Computed values

With PBEsol+DMFT, we obtain for YNiGe (space group P63/mmc) (same cell size and shape as LaNiGe) an electronic heat capacity coefficient γ of 9.078 mJ/(mol K²).
Calculations on CaLa2YSe4 (space group P2/m) with r²SCAN+rVV10 yield an energy above hull of 27 meV/atom, a cohesive energy of 5.44 eV/atom, a states at Fermi level of 0.46 per eV per atom, an unenhanced Sommerfeld coefficient of 8.72 mJ/(mol K²) and a density of 5.72 g/cm³.
With r²SCAN, we obtain for BaZnSn (space group P63/mmc) a vibrational entropy (50 K) of 24.9 J/(mol K), a vibrational entropy (100 K) of 61.8 J/(mol K), a vibrational entropy (200 K) of 108.6 J/(mol K), a vibrational entropy (298 K) of 137.7 J/(mol K), a vibrational entropy (600 K) of 189.3 J/(mol K) and a vibrational entropy (1000 K) of 227.4 J/(mol K).
With r²SCAN, we obtain for Sc2Ru5GaB2 (space group P4/mbm) an energy above hull of 0.0 meV/atom, a cohesive energy of 6.08 eV/atom, a states at Fermi level of 0.77 per eV per atom, an unenhanced Sommerfeld coefficient of 18.1 mJ/(mol K²) and a density of 8.72 g/cm³.